First-principles data

compound & space group & method & result \\
\hline
orthorhombic NOPa & Pnma & DFT-r2SCAN & conduction-band effective mass along a 1.3 m0; electron effective mass along c 1.7 m0; electron m* (∥ b) 2.6 m0 \\
monoclinic Ag3Cd2O6Pu & C2/m & DFT-r2SCAN & electron effective mass along c 31 m0 \\
orthorhombic Cl8SrThTl2 & Pmmm & r2SCAN+rVV10 & conduction-band effective mass along a 3.8 m0 \\
orthorhombic Cd3Se2Te & Fdd2 & r2SCAN+rVV10 & electron effective mass along c 0.099 m0; conduction-band effective mass along a 0.10 m0; electron m* (∥ b) 0.10 m0 \\
LiCoP2O7 & P21 & r2SCAN+U & conduction-band effective mass along a 2.2 m0 \\
tetragonal Cl5ORb2Ta & I4mm & r2SCAN+rVV10 & electron effective mass in the ab plane 1.1 m0 \\
rhombohedral AsISr2 & R-3m & r2SCAN+rVV10 & electron effective mass in the ab plane 0.42 m0; electron effective mass along c 0.43 m0 \\
monoclinic AlCs3O7Ti2 & C2/c & DFT-r2SCAN & electron effective mass me* at 13° to [101] 12 m0; electron effective mass me* at 3° to [10−1] 30 m0 \\
monoclinic AgCl6Nb & C2/m & r2SCAN+rVV10 & electron effective mass me* at 2° to [101] 1.3 m0; me* along [10−1] 1.8 m0; electron m* (∥ b) 7.2 m0 \\
rhombohedral Na4Pu3S8Y & R-3m & DFT-r2SCAN & electron effective mass in the ab plane 5.9 m0 \\
triclinic AlBr4Hg2K & P1 & r2SCAN+rVV10 & electron m* at 7° relative to the a axis 0.39 m0; electron effective mass at 11° from the normal to the ac plane 1.3 m0; me* at 26° from the ab-plane normal 2.5 m0 \\
CsTlBr3 & R-3 & r2SCAN+rVV10 & electron effective mass in the ab plane 0.26 m0; electron effective mass along c 0.42 m0 \\
monoclinic C5H6ClN3O & P2_1/c & r2SCAN+rVV10 & conduction-band effective mass along a 2.6 m0; out-of-plane (⊥ ab) electron effective mass m* 27 m0 \\
Ac3ScP2N6 & P-3m1 & DFT-r2SCAN & electron effective mass in the ab plane 0.68 m0; electron effective mass along c 0.70 m0 \\
monoclinic AsBi2NSr6 & P2_1/c & r2SCAN+rVV10 & electron m* (∥ b) 0.12 m0; me* at 8° from the ab-plane normal 0.13 m0; electron m* at 8° relative to the a axis 0.15 m0 \\
BaLaReN4 & P21/m & DFT-r2SCAN & electron mass 4° off the c-axis 0.80 m0; electron m* (∥ b) 0.92 m0; me* (4° from a*) 6.1 m0 \\
monoclinic Fr5O6Os & C2/m & DFT-r2SCAN & me* along [101] 0.94 m0; electron m* (∥ b) 3.6 m0; electron effective mass me* at 2° to [10−1] 4.5 m0 \\
rhombohedral Cs2Se8SrU3 & R3m & r2SCAN+rVV10 & electron effective mass in the ab plane 2.2 m0 \\
Ag3PaF8 & I4/mmm & DFT-r2SCAN & electron effective mass in the ab plane 16 m0; electron effective mass along c 31 m0 \\
rhombohedral Cd2O6SbY & R3 & DFT-r2SCAN & electron effective mass in the ab plane 0.30 m0; electron effective mass along c 0.33 m0 \\
triclinic C16H15BrN2O & P-1 & r2SCAN+rVV10 & electron effective mass me* at 13° to [11−1] 4.9 m0; me* (20° from a*) 8.6 m0; electron effective mass me* at 17° to [1−1−1] 41 m0 \\
tetragonal GdO4V & I4_1/a & DFT-r2SCAN & electron effective mass in the ab plane 2.7 m0; electron effective mass along c 28 m0 \\
triclinic C8H16Mn3N6O16 & P-1 & r2SCAN+U+rVV10 & electron effective mass me* at 17° to [10−1] 4.8 m0; electron effective mass me* at 13° to [101] 8.4 m0; me* at 5° from b 31 m0 \\
monoclinic H3SeTl & P2_1/c & r2SCAN+rVV10 & out-of-plane (⊥ ab) electron effective mass m* 0.30 m0; conduction-band effective mass along a 1.4 m0; electron m* (∥ b) 1.6 m0 \\
orthorhombic KF·2H2O & Pmc2_1 & r2SCAN+rVV10 & electron effective mass along c 0.56 m0; conduction-band effective mass along a 0.57 m0; electron m* (∥ b) 0.57 m0 \\
rhombohedral AgBr6NaSn2 & R3 & r2SCAN+rVV10 & electron effective mass in the ab plane 0.98 m0; electron effective mass along c 0.82 m0 \\
monoclinic CaGe2O7U & C2 & r2SCAN+U & electron m* (∥ b) 10 m0; me* at 24° from the ab-plane normal 11 m0; electron effective mass me* at 6° to [10−1] 45 m0 \\
Ba3Zn2(BO3)3F & Pnma & DFT-r2SCAN & electron effective mass along c 0.45 m0; conduction-band effective mass along a 0.57 m0; electron m* (∥ b) 0.59 m0 \\
monoclinic Li2O6PdRh2 & C2/m & DFT-r2SCAN & electron effective mass me* at 7° to [101] 1.4 m0; electron m* (∥ b) 1.6 m0; electron effective mass me* at 5° to [10−1] 6.3 m0 \\
monoclinic BaTe2 & C2/m & r2SCAN+rVV10 & electron m* at 4° relative to the a axis 0.22 m0; electron m* (∥ b) 0.23 m0; me* at 4° from the ab-plane normal 4.4 m0 \\
orthorhombic At2SnSr3 & Immm & r2SCAN+rVV10 & conduction-band effective mass along a 0.17 m0; electron effective mass along c 0.26 m0; electron m* (∥ b) 0.52 m0 \\
monoclinic Ca3Na2PaTe6 & C2/m & r2SCAN+rVV10 & me* (19° from a*) 8.4 m0; electron m* (∥ b) 8.7 m0; electron mass 19° off the c-axis 21 m0 \\